trigonal barium gadolinium thorium arsenide (BaGdThAs₃) (P3m1, no. 156), compare: mixture by RPBE against the same mixture -> energy above the competing-phase mixture (RPBE) 35 meV per atom